* scheelite-type barium tungsten oxide: DFT (r2SCAN) mean linear CTE at 300 K 11.6 ppm/°C, mean linear CTE at 300 K (full QHA) 12.4 ppm/°C, average Gruneisen parameter at 300 K 1.13, thermal pressure coefficient γ<sub>V</sub> at 300 K 2.1 MPa/K, ΔV<sub>ZP</sub>/V<sub>static</sub> 0.54 % of volume, V(300 K) 17.05 Å³ per atom [experiment: linear thermal expansion coefficient = 23 10⁻⁶/K (tetragonal, along c)]
* Hf3Ge2 (space group P4/mbm): DFT (r2SCAN) mean linear CTE at 300 K 8.0 ppm/°C, linear thermal expansivity α averaged over the range 300–1000 K 8.3 ppm/°C, mean linear CTE at 300 K (full QHA) 8.4 ppm/°C, average Gruneisen parameter at 300 K 1.58, thermal pressure coefficient γ<sub>V</sub> at 300 K 3.4 MPa/K, ΔV<sub>ZP</sub>/V<sub>static</sub> 0.27 % of volume
* pyrophanite (manganese(II) titanate): r²SCAN+U mean linear CTE at 300 K 8.5 ppm/°C, linear thermal expansivity α averaged over the range 300–1000 K 9.9 ppm/°C, mean linear CTE at 300 K (full QHA) 8.8 ppm/°C, average Gruneisen parameter at 300 K 1.47, thermal pressure coefficient γ<sub>V</sub> at 300 K 4.3 MPa/K, ΔV<sub>ZP</sub>/V<sub>static</sub> 0.73 % of volume
* RuB (space group P-6m2): DFT (r2SCAN) mean linear CTE at 300 K 5.3 ppm/°C, linear thermal expansivity α averaged over the range 300–1000 K 6.6 ppm/°C, mean linear CTE at 300 K (full QHA) 5.4 ppm/°C, electronic component α<sub>e</sub> of the coefficient of thermal expansion 0.1 ppm/°C, average Gruneisen parameter at 300 K 1.62, thermal pressure coefficient γ<sub>V</sub> at 300 K 5.0 MPa/K
* ordered Cd<sub>0.25</sub>Zn<sub>0.75</sub>Se (space group P-43m): DFT (r2SCAN) mean linear CTE at 300 K 7.5 ppm/°C, linear thermal expansivity α averaged over the range 300–1000 K 8.0 ppm/°C, mean linear CTE at 300 K (full QHA) 7.8 ppm/°C, average Gruneisen parameter at 300 K 0.84, thermal pressure coefficient γ<sub>V</sub> at 300 K 1.4 MPa/K, ΔV<sub>ZP</sub>/V<sub>static</sub> 0.38 % of volume
* In<sub>3</sub>Te<sub>4</sub> (space group R-3m): r²SCAN+rVV10 mean linear CTE at 300 K 19.9 ppm/°C, mean linear CTE at 300 K (full QHA) 27.0 ppm/°C, average Gruneisen parameter at 300 K 1.36, thermal pressure coefficient γ<sub>V</sub> at 300 K 1.8 MPa/K, ΔV<sub>ZP</sub>/V<sub>static</sub> 0.31 % of volume, V(300 K) 31.55 Å³ per atom
* Al<sub>5</sub>C<sub>3</sub>N (space group P6<sub>3</sub>/mmc): DFT (r2SCAN) mean linear CTE at 300 K 6.5 ppm/°C, linear thermal expansivity α averaged over the range 300–1000 K 8.5 ppm/°C, mean linear CTE at 300 K (full QHA) 6.9 ppm/°C, average Gruneisen parameter at 300 K 1.40, thermal pressure coefficient γ<sub>V</sub> at 300 K 3.4 MPa/K, ΔV<sub>ZP</sub>/V<sub>static</sub> 0.94 % of volume
* Si<sub>7</sub>C (space group P-43m): DFT (r2SCAN) mean linear CTE at 300 K 3.3 ppm/°C, linear thermal expansivity α averaged over the range 300–1000 K 4.6 ppm/°C, mean linear CTE at 300 K (full QHA) 3.3 ppm/°C, average Gruneisen parameter at 300 K 0.60, thermal pressure coefficient γ<sub>V</sub> at 300 K 1.1 MPa/K, ΔV<sub>ZP</sub>/V<sub>static</sub> 0.57 % of volume
* Y6Pt13Al4 (space group Im-3m): DFT (r2SCAN) mean linear CTE at 300 K 8.6 ppm/°C, linear thermal expansivity α averaged over the range 300–1000 K 8.9 ppm/°C, mean linear CTE at 300 K (full QHA) 9.0 ppm/°C, average Gruneisen parameter at 300 K 1.88, thermal pressure coefficient γ<sub>V</sub> at 300 K 4.0 MPa/K, ΔV<sub>ZP</sub>/V<sub>static</sub> 0.29 % of volume
* wurtzite gallium(III) arsenide (space group P6<sub>3</sub>mc): DFT (r2SCAN) mean linear CTE at 300 K 6.5 ppm/°C, linear thermal expansivity α averaged over the range 300–1000 K 7.0 ppm/°C, mean linear CTE at 300 K (full QHA) 6.7 ppm/°C, average Gruneisen parameter at 300 K 0.82, thermal pressure coefficient γ<sub>V</sub> at 300 K 1.4 MPa/K, ΔV<sub>ZP</sub>/V<sub>static</sub> 0.37 % of volume [experiment: GaAs (F-43m): Grüneisen parameter = 0.75 (high-temperature value, thermal expansion); GaAs (zincblende, F-43m): linear thermal expansion coefficient = 5.74 10⁻⁶/K (293 K)]